DFT results

| Crystal | Space group | System | Method | Remark | Result |
|---|---|---|---|---|---|
| Sr<sub>2</sub>PtNi<sub>3</sub>Ge<sub>4</sub> | C222 | Cu<sub>Ni</sub> center (4-fold site), 1/9 substitution | r²SCAN | - | DOS near E<sub>F</sub> (about ±0.4 eV) 0.518 states/eV per atom |
| Nb<sub>2</sub>Se(100) [C2/m]/Nd<sub>2</sub>O<sub>3</sub>(0001) [P-3m1] interface | - | - | r²SCAN+rVV10 | - | minimum interfacial distance 2.04 angstrom; interfacial dipole energy 1.19 eV |
| YInGa | P3m1 | - | HSE | doubtful: it relaxed to a cell whose proportions differ from the given one's by over 8% | E<sub>f</sub> -0.58 eV per atom |
| MgSeO4 | Pmn21 | - | GGA-PBEsol | - | mean atomic volume 11.8 Å3/atom |
| FePd6Ag | P4/mmm | - | r²SCAN+SOC | - | MAE -0.23 meV per magnetic atom; spin magnetization 0.50 T |
| NiAs-type CoSb | P63/mmc | - | GGA-PBEsol | - | DOS near E<sub>F</sub> (about ±0.4 eV) 0.727 states/eV per atom |
| non-crystalline TiO (atomic ratio Ti:O = 33.3:66.7) | - | Cu<sub>i</sub> center, mean across sites | HSE | this method failed its lab check; a learned potential made the glass; the carrier often lies away from the defect | transition level ε(0/+) measured from the VBM 3.49 eV; transition level ε(0/+) measured down from the CBM 0.76 eV; transition level ε(-/0) measured from the VBM 3.69 eV; transition level ε(-/0) measured down from the CBM 0.56 eV |
| Co<sub>2</sub>TiGa | P4/mmm | - | r²SCAN | - | partial DOS of Co 3d states at E<sub>F</sub> per eV and Co atom 0.20; partial DOS of Ti 3d states at E<sub>F</sub> per eV and Ti atom 0.38; partial DOS of Ga 4s states at E<sub>F</sub> per eV and Ga atom 0.025; partial DOS of Ga 4p states at E<sub>F</sub> per eV and Ga atom 0.11 |
| ordered Hf<sub>0.5</sub>Ti<sub>0.5</sub>Te<sub>2</sub> | P2/m | pressurized to 1.5 GPa | rVV10 | - | lowest Γ-point phonon frequency excluding acoustic modes (imaginary reported as negative) 69.79 cm⁻¹ |
| SrCuP | P6<sub>3</sub>/mmc | electrons | r²SCAN+SOC | The undoped crystal's own electrons and holes change the coefficient by 10 μV/K or more up to 10²⁰ per cm³ at 300 K, up to 10²⁰ at 600 K and up to 10²¹ at 900 K, and the second set's often at heavier doping and lower temperature too. Those values, of which some even have their sign reversed, hang on the overlap, and on giving electrons and holes the same relaxation time. r2SCAN can close a real gap. HSE06 gives these bands a gap of 0.35 eV | Seebeck coefficient α for a doping density of 1e+18/cm³ at 600 K 13 uV/K; Seebeck coefficient α for a doping density of 1e+20/cm³ at 600 K -34 uV/K; Seebeck coefficient α for a doping density of 1e+21/cm³ at 600 K -83 uV/K |
| potassium diuranate (K<sub>2</sub>U<sub>2</sub>O<sub>7</sub>) | P2<sub>1</sub>/c | - | r²SCAN shifted to the HSE06 gap+SOC | - | zero-frequency electronic refractive index 1.91; electronic dielectric constant 3.65; refractive index at 589 nm 1.97; long-wavelength refractive-index anisotropy 0.065; optical birefringence at 589 nm 0.050; Abbe value 21 |
| AlB | C2 | - | r²SCAN | - | E<sub>f</sub> -0.02 eV per atom |